Simulation summary

When InGa2AlO6 in R3 is calculated with SevenNet-l3i5 (machine-learned potential), the c44 is 69.81 GPa, the maximum zone-centre vibrational frequency of the computational cell is 647.4 cm⁻¹, the mixing energy relative to In3AlO6 and Ga3AlO6 in the R3 structure is 16.22 meV per atom, the Voigt-Reuss-Hill Poisson ratio ν_VRH is 0.310, the longitudinal acoustic velocity (polycrystalline average) is 7.031 km/s and the transverse elastic wave velocity in the polycrystal is 3.687 km/s.
We ran Boltzmann equation in PET-MAD, on a structure that the potential relaxed and DFT didn't on rhombohedral Li2CoAlO4 (lithium cobalt aluminum oxide) in R-3m (temperature: 300) and found that its proportion of lattice thermal conductivity due to interband phonon tunnelling at 300 K (Boltzmann transport, machine-learned interatomic potential) is 3 %, its τ_4ph⁻¹/τ_tot⁻¹ for heat-carrying phonons at T = 300 K (machine-learned potential, Boltzmann equation) is 18 % and its κ-weighted median phonon MFP (MLIP, BTE, 300 K) is 15.0 nm.
We ran r2SCAN+rVV10 on orthorhombic Cs2Ag2CrSe4 (cesium silver chromium selenide) in Ibam and found that its formation energy is -0.80 eV/atom.
When cubic Ti3AuC (titanium gold carbide) in Pm-3m is calculated with DFT-PBEsol, the Voigt-Reuss-Hill Poisson ratio ν_VRH is 0.236, the longitudinal acoustic velocity (polycrystalline average) is 6.479 km/s, the transverse elastic wave velocity in the polycrystal is 3.807 km/s and the elastic-constant Debye temperature T_D is 519.2 K.
We ran DFT (LDA) on a 2D sheet of orthorhombic Ge2PBr in Pmn21 (2 layers) and found that its energy of cleavage is 0.19 J m-2.
When cubic ordered LiI0.25Cl0.75 in Pm-3m is calculated with r2SCAN+rVV10, the density is 2.80 g/cm³, the energy relative to the most stable decomposition products is 75 meV per atom and the crystal binding energy relative to isolated atoms is 3.35 eV/atom.
When ScGaN2 in Pmn21 is calculated with DFT-PBEsol, the formation energy is -1.15 eV/atom.
We ran DFT-r2SCAN on tetragonal NaAlSe2 (sodium aluminum selenide) in I4/mcm and found that its high-frequency dielectric constant ε_∞ is 5.08.
We ran PET-OMAD-S (machine-learned potential) on trigonal HfZr2C2N in P3m1 (remark: without LO-TO splitting) and found that its highest Γ-point phonon frequency is 643 cm⁻¹.
We ran DFT-r2SCAN on spinel Sn2GeN4 and found that its magnetization M is 0.00 μB/atom.
When Rb2PtGe2 in P-3m1 is calculated with DFT-r2SCAN, the density is 4.041 g/cm³, the average nearest-neighbor distance is 2.762 Å, the a-axis lattice constant is 5.970 Å, the c lattice constant is 6.807 Å and the mean first-shell distance at the Ge site is 2.181 Å.
When monoclinic SnHgSeTe in Pm (-0.8% biaxial strain in the (100) plane) is calculated with rVV10, the longest Te bond length in the first coordination shell is 3.330 Å and the out-of-plane strain normal to (100) is 0.982 %.